DFT results

Q: What does r2SCAN give for Mn12Dy2P7 [P-6]?
A: The Fermi-level DOS projected onto Dy 5d orbitals (per eV per Dy atom) is 0.47, the Fermi-level DOS projected onto Mn 3d orbitals (per eV per Mn atom) is 0.69 and the Fermi-level DOS projected onto P 3p orbitals (per eV per P atom) is 0.10.